Simulation summary

| crystal | symmetry | functional | result |
|---|---|---|---|
| tetragonal Ga$_{4}$CuPd$_{3}$Y$_{2}$ | P$\bar{4}$m2, #115 | r2SCAN meta-GGA | L* value 83; CIELAB a* 2; CIE 1976 b* coordinate 17; colour coordinate C* (CIELAB) 17 |
| rhombohedral Al$_{2}$Au$_{4}$CuSr | R$\bar{3}$m, #166 | r2SCAN meta-GGA | L* value 89; CIELAB a* -4; CIE 1976 b* coordinate 12; colour coordinate C* (CIELAB) 13 |
| tetragonal Al$_{9}$Pt$_{2}$Ca | I4$_{1}$/amd, #141 | r2SCAN meta-GGA | L* value 85; CIELAB a* 1; CIE 1976 b* coordinate 1; colour coordinate C* (CIELAB) 2 |
| rhombohedral In$_{2}$Ag$_{2}$Ca$_{2}$Ba | R$\bar{3}$m, #166 | r2SCAN meta-GGA | L* value 82; CIELAB a* -2; CIE 1976 b* coordinate 21; colour coordinate C* (CIELAB) 21 |
| tetragonal TaBa$_{2}$O$_{4}$ | I4/mmm, #139 | r2SCAN meta-GGA | L* value 29 |
| TbZn2 | Imma | r2SCAN meta-GGA | L* value 78; CIELAB a* 2; CIE 1976 b* coordinate 10; colour coordinate C* (CIELAB) 11 |
| orthorhombic NbZrB$_{2}$ | Amm2, #38 | r2SCAN meta-GGA | L* value 74; CIELAB a* 2; CIE 1976 b* coordinate 4; colour coordinate C* (CIELAB) 5 |
| rhombohedral Al$_{7}$Au$_{2}$Zr$_{3}$ | R$\bar{3}$m, #166 | r2SCAN meta-GGA | L* value 80; CIELAB a* 1; CIE 1976 b* coordinate 1; colour coordinate C* (CIELAB) 1 |